DFT results

- ordered In₀.₈Ga₀.₂Sb (space group R3m): MACE-MPA-0 (machine-learned potential) cell volume (hexagonal axes, 30 atoms) 1046 Å³
- ZrTiS2Se2 (space group Cm): r2SCAN+D3(BJ) cell volume 542.9 Å³, number of formula units Z 4, volume per atom 22.62 Å³
- OsMoB₂ (space group Pmc2₁): r2SCAN meta-GGA cell volume 80.72 Å³, number of atoms in the cell 8
- CoRuSi₂ (space group P2₁): PET-OMat-S (machine-learned potential) cell volume (Z = 2) 97.06 Å³